DFT results

At the r²SCAN level, Y4CuBi [P21/m] shows an electronic density of states at the Fermi level N(E<sub>F</sub>) of 0.62 per eV per atom. According to r²SCAN, Sc3MgC4 [Immm] has an electronic density of states at the Fermi level N(E<sub>F</sub>) of 0.24 per eV per atom. According to r²SCAN, AgSr<sub>2</sub> [C2/m] has an electronic density of states at the Fermi level N(E<sub>F</sub>) of 0.77 per eV per atom. At the r²SCAN level, Pd<sub>4</sub>Ca<sub>2</sub>As<sub>3</sub> [I-4m2] shows an electronic density of states at the Fermi level N(E<sub>F</sub>) of 0.37 per eV per atom. At the r²SCAN level, Ga<sub>2</sub>PtTi [Cmcm] shows an electronic density of states at the Fermi level N(E<sub>F</sub>) of 0.40 per eV per atom. At the r²SCAN level, Ga<sub>2</sub>Au<sub>3</sub>Sr [C2/m] shows an electronic density of states at the Fermi level N(E<sub>F</sub>) of 0.35 per eV per atom. According to r²SCAN, NiTi<sub>6</sub>Ge<sub>2</sub> [P-62m] has an electronic density of states at the Fermi level N(E<sub>F</sub>) of 0.59 per eV per atom. According to r²SCAN, Cu<sub>2</sub>Sr [C2/m] has an electronic density of states at the Fermi level N(E<sub>F</sub>) of 0.49 per eV per atom. According to r²SCAN, Sn<sub>2</sub>IrSr<sub>2</sub> [C2/m] has an electronic density of states at the Fermi level N(E<sub>F</sub>) of 0.58 per eV per atom. According to r²SCAN, Zr2CuAl3 [Cm] has an electronic density of states at the Fermi level N(E<sub>F</sub>) of 0.37 per eV per atom. At the r²SCAN level, YPt2GeSi [P4/nmm] shows an electronic density of states at the Fermi level N(E<sub>F</sub>) of 0.48 per eV per atom. At the r²SCAN level, TlPd<sub>6</sub>V [P4/mmm] shows an electronic density of states at the Fermi level N(E<sub>F</sub>) of 0.56 per eV per atom. At the r²SCAN level, Pt<sub>2</sub>MgLaP<sub>2</sub> [P-3m1] shows an electronic density of states at the Fermi level N(E<sub>F</sub>) of 0.20 per eV per atom. At the r²SCAN level, ordered Hf<sub>0.5</sub>Ti<sub>0.5</sub>Nb [F-43m] shows an electronic density of states at the Fermi level N(E<sub>F</sub>) of 1.19 per eV per atom. According to r²SCAN, WTbC<sub>2</sub> [Pnma] has an electronic density of states at the Fermi level N(E<sub>F</sub>) of 0.28 per eV per atom. At the r²SCAN level, ordered In<sub>0.625</sub>Ga<sub>0.375</sub> [Cmmm] shows an electronic density of states at the Fermi level N(E<sub>F</sub>) of 0.41 per eV per atom.